DFT results

Formula  Symmetry  System  Method  Lowest optical phonon at the zone centre (negative if imaginary) [cm⁻¹]
BaLaAgS3  Cmcm, no. 63  -3% uniaxial strain parallel to [001]  MACE-MPA-0 (machine-learned potential)  43.68
Cd4Hg3S6Se  R3m, no. 160  -  PET-MAD-S 1.6+D3(BJ) (machine-learned potential)  14.20